Simulation summary

| Crystal | Space group | Functional | Result |
|---|---|---|---|
| S5 Se1 Zn6 | C2/m | r²SCAN | cell volume (Z = 2) 399.6 Å³ |
| Cd1 Mn2 O1 Se2 | I-4m2 | r2SCAN+rVV10 | unit cell volume (12 atoms) 241.7 Å³; volume per atom 20.14 Å³ |
| Ge4 Nb5 | Pnma | r²SCAN | conventional cell volume (Z = 4) 603.0 Å³ |
| nevskite (BiSe) | - | vdW-DF-C09 | cell volume 356.0 Å³; number of formula units Z 6 |
| In4 Ni1 Pd1 | P4/mmm | r²SCAN | unit cell volume 124.0 Å³; number of formula units Z 1 |
| Ga10 O14 S1 | C2/m | r²SCAN | cell volume V (100 atoms) 1094 Å³ |
| Hf3 S1 Se7 Zr1 | Cm | PBE+D3(BJ) | conventional cell volume 575.4 Å³; number of formula units Z 2 |
| Rb | Im-3m | r²SCAN | unit cell volume 189.4 Å³; number of atoms in the cell 2 |
| Cl2 Cu1 Li1 | R-3m | r²SCAN | volume of the conventional unit cell (hexagonal axes) 199.5 Å³; number of formula units Z 3 |
| Cd2 Pb3 S3 Te2 | R3m | PBEsol | unit cell volume (hexagonal axes, Z = 3) 781.6 Å³; volume per atom 26.05 Å³ |
| As2 Ga1 In1 | I-42d | r²SCAN | cell volume 407.4 Å³; number of formula units Z 4; volume per atom 25.46 Å³ |
| Ga1 N1 O1 Zn1 | R3m | r²SCAN | unit cell volume (hexagonal axes, Z = 3) 138.6 Å³; volume per atom 11.55 Å³ |
| Cs1 F6 Ni1 Sc1 | Imma | r2SCAN+U | cell volume 592.9 Å³; number of atoms in the cell 36 |
| ZrS | Cmcm | r2SCAN+SOC | volume of the conventional unit cell 141.8 Å³; number of atoms in the cell 8 |
| Mg1 Mo6 Te6 | C2/m | r2SCAN+rVV10 | cell volume V 656.8 Å³; number of atoms in the cell 26 |
| Lu2 O1 Y2 | P4/mmm | MACE-MPA-0 (machine-learned potential) | cell volume V (Z = 1) 118.8 Å³; volume per atom 23.75 Å³ |